- monoclinic BiSrO₃: r²SCAN, harmonic top of the phonon spectrum by r2SCAN 565 cm⁻¹, lowest phonon among the waves that double the cell (negative if imaginary) by r2SCAN 32 cm⁻¹, ratio of the lowest phonon gap's upper edge to its lower (1 if there is no gap) by r2SCAN 1.03, harmonic heat capacity per volume at 298 K by r2SCAN 2.322 MJ/(m³·K)